[r2SCAN with hybrid band edges] Si₀.₄Zr₀.₆O₂ gate dielectric on GaN (remark: a learned potential made the glass; this method failed a lab check: barrier for electrons): conduction-band offset (Si0.4Zr0.6O2 minus GaN) = 2.08 eV
[r2SCAN + spin-orbit coupling] pyrostilpnite (Ag₃SbS₃): intrinsic conductivity normalised by the scattering time τ along the axis of highest σ at 900 K = 0.00035 ×10¹⁸ per Ω m s, undoped σ/τ along the second-best conducting axis at 900 K = 0.00032 ×10¹⁸ per Ω m s, electrical conductivity divided by relaxation time (undoped, third-best conducting axis, 900 K) = 0.00027 ×10¹⁸ per Ω m s
[HSE06 + spin-orbit coupling] monoclinic La₃ONSe₂ (C2/m, #12), electron transport: S (900 K, doping 1e+18 cm⁻³) = -678 μV/K, S (900 K, doping 1e+19 cm⁻³) = -480 μV/K, S (900 K, doping 1e+20 cm⁻³) = -288 μV/K, S (900 K, doping 1e+21 cm⁻³) = -127 μV/K
[DFT-r2SCAN] cubic V₃Zn₂N (P4₁32, #213): real permittivity ε′ at 633 nm = -0.77, absorptive part ε2 of the complex permittivity for 633 nm light = 22
[DFT-r2SCAN] tetragonal Sc₄PdIn₃ (P4/mmm, #123): bulk modulus = 78 GPa
[DFT-r2SCAN] tetragonal Fe₄Pd₅Au (P4/mmm, #123): imaginary part of the interband dielectric function at 0.5 eV = 47, imaginary part of the interband dielectric function at 0.75 eV = 29, imaginary part of the interband dielectric function at 1 eV = 24, imaginary part of the interband dielectric function at 1.25 eV = 24, imaginary part of the interband dielectric function at 1.5 eV = 24, imaginary part of the interband dielectric function at 2 eV = 20
[r2SCAN+rVV10 with HSE06 band edges] P4₂/mnm GeO₂(100) deposited on P6₃/m Si₃N₄(101̄0), coincidence cell 2: valence-band offset (GeO₂ minus Si₃N₄) = -3.11 eV, conduction-band offset (GeO₂ minus Si₃N₄) = -5.15 eV
[r2SCAN+rVV10] KHg(CN)2I (Cmcm): root mean square displacement (RMSD) of C along the crystallographic a axis at 298 K = 0.193 Å, u_rms(C) along b at 298 K = 0.171 Å, rms displacement of C along c at 298 K = 0.166 Å, root mean square displacement (RMSD) of N along the crystallographic a axis at 298 K = 0.230 Å, u_rms(N) along b at 298 K = 0.176 Å, rms displacement of N along c at 298 K = 0.215 Å
[DFT-r2SCAN] cubic MgHfFe₄ (F4̄3m, #216): magnetization M = 1.36 μB/atom
[r2SCAN+rVV10] amorphous Ta₀.₅₁Al₀.₄₉O₂.₀₁ (remark: a learned potential made the glass): high-frequency dielectric constant = 3.48, total static dielectric constant = 12.1
[SevenNet-0 (machine-learned potential)] orthorhombic K₂Li₂TiS₄ (C222, #21) (remark: without LO-TO splitting): highest-frequency Γ mode without LO–TO splitting = 465 cm⁻¹
[DFT-r2SCAN] tetragonal Zr₅Al₂Sb (I4/mcm, #140): L* = 74, CIE a* = 0.00, CIE b* = 3, C*ab = 3
[r2SCAN+rVV10] P4/nmm BaHI(001) on top of Fd3̄m Si(111): shortest interatomic distance across the interface = 2.74 Å
[DFT-r2SCAN] tetragonal Y₃Ru₂Pt (P4/mmm, #123): ωp = 4.59 eV, vF,rms = 6.48 ×10⁵ m/s, bulk resistivity × electron mean free path = 16.2 ×10⁻¹⁶ Ω m², smallest principal plasma frequency = 4.14 eV, highest plasma frequency ωp in any direction = 5.40 eV, ρ0λ along the best axis = 12.9 ×10⁻¹⁶ Ω m²
[DFT-PBEsol] monoclinic Hg₃HfS₂Cl₆ (P2₁/c, #14): a-axis lattice constant = 6.873 Å, b lattice parameter = 7.464 Å, cell length c = 12.93 Å
[r2SCAN + spin-orbit coupling] scheelite-type NaTcO₄, electron transport: peak τ-scaled power factor σS²/τ at room temperature = 6.7 ×10¹⁰ W/(m K² s), peak τ-scaled power factor σS²/τ at 600 K = 14 ×10¹⁰ W/(m K² s), peak τ-scaled power factor σS²/τ at 900 K = 18 ×10¹⁰ W/(m K² s)